First-principles data

| Crystal | Symmetry | Case | Functional | Result |
|---|---|---|---|---|
| Mg$_{2}$Cr$_{3}$VS$_{8}$ | R$\bar{3}$m | absolute temperature 300 K | r2SCAN meta-GGA | a-axis lattice thermal conductivity of a single 100 nm grain 3.8 W m⁻¹ K⁻¹; single-grain lattice thermal conductivity κ$_{l}$ (b axis, 100 nm grain) 3.8 W m⁻¹ K⁻¹; intragrain lattice thermal conductivity along c for a grain size of 100 nm 3.1 W m⁻¹ K⁻¹ |
| Ga$_{3}$O$_{3}$(AsO$_{4}$) | R3m | - | r2SCAN meta-GGA | B/G 2.42; compressional wave velocity 6.93 km s⁻¹; transverse acoustic velocity 3.58 km s⁻¹; average elastic wave velocity v$_{m}$ 4.00 km s⁻¹; Θ$_{D}$ 527 K; minimum lattice thermal conductivity κ$_{min}$ 1.5 W m⁻¹ K⁻¹ |
| AlNi | C2/m | (001) biaxial strain, ε = +1.5% | r2SCAN meta-GGA | longest Ni–neighbour distance in the first coordination sphere 2.830 angstrom; ε$_{⊥}$ (normal to the (001) plane) -0.896 % |
| MgCoNiGa | F$\bar{4}$3m | - | r2SCAN with spin–orbit coupling | cobalt orbital moment m$_{orb}$ for S ∥ c 0.047 μ_B; Co orbital moment for magnetization along the a axis 0.051 μ_B |